{"formula": "Rh4Pt3", "sg": "Imm2", "xc": "PBEsol+DMFT", "γ [mJ/(mol K²)]": 31.857}
{"formula": "SnNi2AuIn2", "sg": "Cmmm", "xc": "PBEsol+DMFT", "γ [mJ/(mol K²)]": 7.794}
{"formula": "Lu2PdAg", "sg": "P4/mmm", "xc": "PBEsol+DMFT", "γ [mJ/(mol K²)]": 5.376}
{"formula": "BiCuO4", "sg": "Cmmm", "case": "+0.5% equibiaxial strain in (001)", "xc": "PBEsol+DMFT", "γ [mJ/(mol K²)]": 9.348}